{"formula": "BaPb2IF5", "sg": "P4/nmm", "xc": "r2SCAN", "vibrational entropy at 50 K [J/(mol K)]": 58.5, "vibrational entropy at 100 K [J/(mol K)]": 138.6, "vibrational entropy at 200 K [J/(mol K)]": 259.2, "vibrational entropy at 298 K [J/(mol K)]": 341.1, "vibrational entropy at 600 K [J/(mol K)]": 492.3, "vibrational entropy at 1000 K [J/(mol K)]": 605.7}
{"formula": "tantalum manganese phosphide TaMnP", "sg": "Pnma", "xc": "r2SCAN", "vibrational entropy at 50 K [J/(mol K)]": 5.1, "vibrational entropy at 100 K [J/(mol K)]": 21.3, "vibrational entropy at 200 K [J/(mol K)]": 53.4, "vibrational entropy at 298 K [J/(mol K)]": 78.3, "vibrational entropy at 600 K [J/(mol K)]": 126.9, "vibrational entropy at 1000 K [J/(mol K)]": 164.4}
{"formula": "ScVO3", "sg": "Pnma", "xc": "r2SCAN+U", "vibrational entropy at 50 K [J/(mol K)]": 2.5, "vibrational entropy at 100 K [J/(mol K)]": 14.5, "vibrational entropy at 200 K [J/(mol K)]": 49.5, "vibrational entropy at 298 K [J/(mol K)]": 82.5, "vibrational entropy at 600 K [J/(mol K)]": 157.0, "vibrational entropy at 1000 K [J/(mol K)]": 218.0}
{"formula": "indium gallium aluminum antimonide InGaAlSb3", "sg": "Imm2", "xc": "r2SCAN+rVV10", "vibrational entropy at 50 K [J/(mol K)]": 37.2, "vibrational entropy at 100 K [J/(mol K)]": 91.2, "vibrational entropy at 200 K [J/(mol K)]": 172.8, "vibrational entropy at 298 K [J/(mol K)]": 228.0, "vibrational entropy at 600 K [J/(mol K)]": 329.4, "vibrational entropy at 1000 K [J/(mol K)]": 405.0}
{"formula": "lanthanum silver aluminum telluride La2AgAlTe5", "sg": "Cmc2_1", "xc": "r2SCAN+rVV10", "vibrational entropy at 50 K [J/(mol K)]": 81.9, "vibrational entropy at 100 K [J/(mol K)]": 187.2, "vibrational entropy at 200 K [J/(mol K)]": 324.0, "vibrational entropy at 298 K [J/(mol K)]": 408.6, "vibrational entropy at 600 K [J/(mol K)]": 563.4, "vibrational entropy at 1000 K [J/(mol K)]": 676.8}
{"formula": "C2H6MgO6", "sg": "P21/c", "xc": "r2SCAN+rVV10", "vibrational entropy at 50 K [J/(mol K)]": 15, "vibrational entropy at 100 K [J/(mol K)]": 54, "vibrational entropy at 200 K [J/(mol K)]": 134, "vibrational entropy at 298 K [J/(mol K)]": 200, "vibrational entropy at 600 K [J/(mol K)]": 352, "vibrational entropy at 1000 K [J/(mol K)]": 495}
{"formula": "La3CuO6", "sg": "P2/m", "xc": "r2SCAN", "vibrational entropy at 50 K [J/(mol K)]": 17, "vibrational entropy at 100 K [J/(mol K)]": 62, "vibrational entropy at 200 K [J/(mol K)]": 156, "vibrational entropy at 298 K [J/(mol K)]": 231, "vibrational entropy at 600 K [J/(mol K)]": 388, "vibrational entropy at 1000 K [J/(mol K)]": 511}
{"formula": "scandium aluminum molybdenum oxide Sc2AlMoO6", "sg": "R3", "xc": "r2SCAN+U", "vibrational entropy at 50 K [J/(mol K)]": 4, "vibrational entropy at 100 K [J/(mol K)]": 24, "vibrational entropy at 200 K [J/(mol K)]": 89, "vibrational entropy at 298 K [J/(mol K)]": 153, "vibrational entropy at 600 K [J/(mol K)]": 300, "vibrational entropy at 1000 K [J/(mol K)]": 421}
{"formula": "tetragonal double perovskite Sr2GaSbO6", "xc": "r2SCAN", "vibrational entropy at 50 K [J/(mol K)]": 14, "vibrational entropy at 100 K [J/(mol K)]": 56, "vibrational entropy at 200 K [J/(mol K)]": 146, "vibrational entropy at 298 K [J/(mol K)]": 219, "vibrational entropy at 600 K [J/(mol K)]": 373, "vibrational entropy at 1000 K [J/(mol K)]": 495}
{"formula": "InAlAs2", "sg": "R3m", "xc": "r2SCAN+rVV10", "vibrational entropy at 50 K [J/(mol K)]": 16.8, "vibrational entropy at 100 K [J/(mol K)]": 45.6, "vibrational entropy at 200 K [J/(mol K)]": 94.8, "vibrational entropy at 298 K [J/(mol K)]": 130.0, "vibrational entropy at 600 K [J/(mol K)]": 196.4, "vibrational entropy at 1000 K [J/(mol K)]": 246.8}
{"formula": "ordered MoSe0.5S1.5", "sg": "P3m1", "xc": "r2SCAN+rVV10", "vibrational entropy at 50 K [J/(mol K)]": 3.9, "vibrational entropy at 100 K [J/(mol K)]": 15.6, "vibrational entropy at 200 K [J/(mol K)]": 44.1, "vibrational entropy at 298 K [J/(mol K)]": 68.1, "vibrational entropy at 600 K [J/(mol K)]": 116.1, "vibrational entropy at 1000 K [J/(mol K)]": 153.3}
{"formula": "K2SiS3", "sg": "C2/m", "xc": "r2SCAN+rVV10", "vibrational entropy at 50 K [J/(mol K)]": 27.0, "vibrational entropy at 100 K [J/(mol K)]": 73.8, "vibrational entropy at 200 K [J/(mol K)]": 145.8, "vibrational entropy at 298 K [J/(mol K)]": 196.2, "vibrational entropy at 600 K [J/(mol K)]": 294.0, "vibrational entropy at 1000 K [J/(mol K)]": 369.0}
{"formula": "triple perovskite barium cobalt tantalate (Ba3CoTa2O9)", "xc": "r2SCAN+U", "vibrational entropy at 50 K [J/(mol K)]": 28, "vibrational entropy at 100 K [J/(mol K)]": 102, "vibrational entropy at 200 K [J/(mol K)]": 246, "vibrational entropy at 298 K [J/(mol K)]": 358, "vibrational entropy at 600 K [J/(mol K)]": 591, "vibrational entropy at 1000 K [J/(mol K)]": 776}
{"formula": "Pd3TlH", "sg": "Pm-3m", "xc": "r2SCAN", "vibrational entropy at 50 K [J/(mol K)]": 24.5, "vibrational entropy at 100 K [J/(mol K)]": 70.0, "vibrational entropy at 200 K [J/(mol K)]": 136.5, "vibrational entropy at 298 K [J/(mol K)]": 180.5, "vibrational entropy at 600 K [J/(mol K)]": 264.0, "vibrational entropy at 1000 K [J/(mol K)]": 327.0}
{"formula": "ZnSnSbP", "sg": "Cc", "xc": "r2SCAN+rVV10", "vibrational entropy at 50 K [J/(mol K)]": 20.4, "vibrational entropy at 100 K [J/(mol K)]": 53.2, "vibrational entropy at 200 K [J/(mol K)]": 105.2, "vibrational entropy at 298 K [J/(mol K)]": 141.2, "vibrational entropy at 600 K [J/(mol K)]": 208.0, "vibrational entropy at 1000 K [J/(mol K)]": 258.4}
{"formula": "B19 VPt", "sg": "Pmma", "xc": "r2SCAN", "vibrational entropy at 50 K [J/(mol K)]": 4.8, "vibrational entropy at 100 K [J/(mol K)]": 19.2, "vibrational entropy at 200 K [J/(mol K)]": 45.2, "vibrational entropy at 298 K [J/(mol K)]": 63.4, "vibrational entropy at 600 K [J/(mol K)]": 97.0, "vibrational entropy at 1000 K [J/(mol K)]": 122.2}
{"formula": "copper gallium chromium sulfide CuGaCr4S8", "sg": "F-43m", "xc": "r2SCAN", "vibrational entropy at 50 K [J/(mol K)]": 18, "vibrational entropy at 100 K [J/(mol K)]": 80, "vibrational entropy at 200 K [J/(mol K)]": 223, "vibrational entropy at 298 K [J/(mol K)]": 337, "vibrational entropy at 600 K [J/(mol K)]": 564, "vibrational entropy at 1000 K [J/(mol K)]": 739}
{"formula": "GeO (germanium monoxide)", "sg": "Pmn2_1", "experiment": "GeO (phase not stated): standard entropy = 12 cal/(mol K) (298.15 K, brown form)", "xc": "r2SCAN+rVV10", "vibrational entropy at 50 K [J/(mol K)]": 5.4, "vibrational entropy at 100 K [J/(mol K)]": 15.2, "vibrational entropy at 200 K [J/(mol K)]": 34.2, "vibrational entropy at 298 K [J/(mol K)]": 49.2, "vibrational entropy at 600 K [J/(mol K)]": 80.4, "vibrational entropy at 1000 K [J/(mol K)]": 105.0}
{"formula": "ZnGa4As4S", "sg": "R3m", "xc": "r2SCAN", "vibrational entropy at 50 K [J/(mol K)]": 37, "vibrational entropy at 100 K [J/(mol K)]": 108, "vibrational entropy at 200 K [J/(mol K)]": 233, "vibrational entropy at 298 K [J/(mol K)]": 321, "vibrational entropy at 600 K [J/(mol K)]": 489, "vibrational entropy at 1000 K [J/(mol K)]": 614}
{"formula": "zinc cobalt iron oxide Zn3CoFe8O16", "sg": "P-4m2", "xc": "r2SCAN+U", "vibrational entropy at 50 K [J/(mol K)]": 20, "vibrational entropy at 100 K [J/(mol K)]": 101, "vibrational entropy at 200 K [J/(mol K)]": 314, "vibrational entropy at 298 K [J/(mol K)]": 507, "vibrational entropy at 600 K [J/(mol K)]": 930, "vibrational entropy at 1000 K [J/(mol K)]": 1271}
{"formula": "strontium tantalum oxide Sr3Ta2O8", "sg": "C2/c", "xc": "r2SCAN", "vibrational entropy at 50 K [J/(mol K)]": 22, "vibrational entropy at 100 K [J/(mol K)]": 79, "vibrational entropy at 200 K [J/(mol K)]": 191, "vibrational entropy at 298 K [J/(mol K)]": 285, "vibrational entropy at 600 K [J/(mol K)]": 482, "vibrational entropy at 1000 K [J/(mol K)]": 641}
{"formula": "LaAsO3", "sg": "P2_1/c", "xc": "r2SCAN", "vibrational entropy at 50 K [J/(mol K)]": 9.5, "vibrational entropy at 100 K [J/(mol K)]": 33.5, "vibrational entropy at 200 K [J/(mol K)]": 80.5, "vibrational entropy at 298 K [J/(mol K)]": 117.0, "vibrational entropy at 600 K [J/(mol K)]": 194.0, "vibrational entropy at 1000 K [J/(mol K)]": 255.0}
{"formula": "barium silver scandium selenide BaAgScSe3", "sg": "Cmcm", "xc": "r2SCAN+rVV10", "vibrational entropy at 50 K [J/(mol K)]": 37.8, "vibrational entropy at 100 K [J/(mol K)]": 100.8, "vibrational entropy at 200 K [J/(mol K)]": 189.6, "vibrational entropy at 298 K [J/(mol K)]": 246.0, "vibrational entropy at 600 K [J/(mol K)]": 348.6, "vibrational entropy at 1000 K [J/(mol K)]": 424.8}
{"formula": "barium strontium magnesium arsenide BaSrMgAs2", "sg": "Cmc2_1", "xc": "r2SCAN+rVV10", "vibrational entropy at 50 K [J/(mol K)]": 26.0, "vibrational entropy at 100 K [J/(mol K)]": 74.5, "vibrational entropy at 200 K [J/(mol K)]": 146.5, "vibrational entropy at 298 K [J/(mol K)]": 193.0, "vibrational entropy at 600 K [J/(mol K)]": 278.5, "vibrational entropy at 1000 K [J/(mol K)]": 341.5}
{"formula": "ordered Hf0.5Zr0.5O2", "sg": "P2_1", "xc": "r2SCAN", "vibrational entropy at 50 K [J/(mol K)]": 2.7, "vibrational entropy at 100 K [J/(mol K)]": 11.7, "vibrational entropy at 200 K [J/(mol K)]": 33.6, "vibrational entropy at 298 K [J/(mol K)]": 53.7, "vibrational entropy at 600 K [J/(mol K)]": 98.4, "vibrational entropy at 1000 K [J/(mol K)]": 134.7}
{"formula": "Ag2HgGeTe3S", "sg": "Cm", "xc": "r2SCAN+rVV10", "vibrational entropy at 50 K [J/(mol K)]": 92.0, "vibrational entropy at 100 K [J/(mol K)]": 180.8, "vibrational entropy at 200 K [J/(mol K)]": 298.4, "vibrational entropy at 298 K [J/(mol K)]": 373.6, "vibrational entropy at 600 K [J/(mol K)]": 510.4, "vibrational entropy at 1000 K [J/(mol K)]": 612.0}
{"formula": "bismuth indium sulfide Bi3InS6", "sg": "R3m", "xc": "r2SCAN+rVV10", "vibrational entropy at 50 K [J/(mol K)]": 61, "vibrational entropy at 100 K [J/(mol K)]": 149, "vibrational entropy at 200 K [J/(mol K)]": 284, "vibrational entropy at 298 K [J/(mol K)]": 375, "vibrational entropy at 600 K [J/(mol K)]": 544, "vibrational entropy at 1000 K [J/(mol K)]": 671}
{"formula": "PrIr2B2", "sg": "Fddd", "xc": "r2SCAN", "vibrational entropy at 50 K [J/(mol K)]": 15.5, "vibrational entropy at 100 K [J/(mol K)]": 47.5, "vibrational entropy at 200 K [J/(mol K)]": 99.0, "vibrational entropy at 298 K [J/(mol K)]": 137.5, "vibrational entropy at 600 K [J/(mol K)]": 215.0, "vibrational entropy at 1000 K [J/(mol K)]": 276.5}
{"formula": "Ag2InGaTe2Se2", "sg": "C2", "xc": "r2SCAN+rVV10", "vibrational entropy at 50 K [J/(mol K)]": 77.6, "vibrational entropy at 100 K [J/(mol K)]": 164.0, "vibrational entropy at 200 K [J/(mol K)]": 282.4, "vibrational entropy at 298 K [J/(mol K)]": 357.6, "vibrational entropy at 600 K [J/(mol K)]": 494.4, "vibrational entropy at 1000 K [J/(mol K)]": 596.0}
{"formula": "strontium cadmium iridium oxide Sr3CdIrO6", "sg": "R-3c", "xc": "r2SCAN", "vibrational entropy at 50 K [J/(mol K)]": 21, "vibrational entropy at 100 K [J/(mol K)]": 77, "vibrational entropy at 200 K [J/(mol K)]": 188, "vibrational entropy at 298 K [J/(mol K)]": 274, "vibrational entropy at 600 K [J/(mol K)]": 449, "vibrational entropy at 1000 K [J/(mol K)]": 585}
{"formula": "barium praseodymium palladium oxide BaPr2PdO5", "sg": "P4/mbm", "xc": "r2SCAN", "vibrational entropy at 50 K [J/(mol K)]": 22.5, "vibrational entropy at 100 K [J/(mol K)]": 73.8, "vibrational entropy at 200 K [J/(mol K)]": 167.4, "vibrational entropy at 298 K [J/(mol K)]": 237.6, "vibrational entropy at 600 K [J/(mol K)]": 380.7, "vibrational entropy at 1000 K [J/(mol K)]": 491.4}
{"formula": "ordered RuSb0.5As1.5", "sg": "Pm", "xc": "r2SCAN", "vibrational entropy at 50 K [J/(mol K)]": 4.8, "vibrational entropy at 100 K [J/(mol K)]": 23.4, "vibrational entropy at 200 K [J/(mol K)]": 60.3, "vibrational entropy at 298 K [J/(mol K)]": 87.0, "vibrational entropy at 600 K [J/(mol K)]": 137.1, "vibrational entropy at 1000 K [J/(mol K)]": 174.9}